Calculated properties

| compound | space group | method | result |
|---|---|---|---|
| CaZn2 | P6/mmm | r2SCAN | unit cell volume (3 atoms) 64.50 Å³ |
| Zr3Ni3As4 | I-43d | r²SCAN+rVV10 | unit cell volume 637.2 Å³; number of formula units Z 4 |